DFT results

formula & case & theory & remark & result \\
\hline
monoclinic HfO$_2$ & lanthanum-copper pair ($\mathrm{La_{Hf}}$–$\mathrm{Cu_{i}}$) & PBE0 & - & binding energy ($\mathrm{La_{Hf}}^{0}$ + $\mathrm{Cu_{i}}^{2+}$ -> ($\mathrm{La_{Hf}}$–$\mathrm{Cu_{i}}$)$^{2+}$, energy released on pairing) 0.80 eV; binding energy ($\mathrm{La_{Hf}}^{-}$ + $\mathrm{Cu_{i}}^{2+}$ -> ($\mathrm{La_{Hf}}$–$\mathrm{Cu_{i}}$)$^{+}$, energy released on pairing) 0.62 eV; binding energy ($\mathrm{La_{Hf}}^{-}$ + $\mathrm{Cu_{i}}^{+}$ -> ($\mathrm{La_{Hf}}$–$\mathrm{Cu_{i}}$)$^{0}$, energy released on pairing) 0.42 eV; binding energy ($\mathrm{La_{Hf}}^{-}$ + $\mathrm{Cu_{i}}^{-}$ -> ($\mathrm{La_{Hf}}$–$\mathrm{Cu_{i}}$)$^{2-}$, energy released on pairing) 0.12 eV \\
α-Al$_2$O$_3$ & carbon-silicon pair ($\mathrm{C_{Al}}$–$\mathrm{Si_{Al}}$) & r²SCAN & C_Al–Si_Al(-4) can rearrange into a lower defect; C_Al–Si_Al(-4) has rearranged away from the named sites; the host may rearrange around C_Al–Si_Al(-4); C_Al–Si_Al(-4) may not be converged; the host may rearrange around C_Al(-3) & binding energy ($\mathrm{C_{Al}}^{3-}$ + $\mathrm{Si_{Al}}^{-}$ -> ($\mathrm{C_{Al}}$–$\mathrm{Si_{Al}}$)$^{4-}$, energy released on pairing) 2.90 eV \\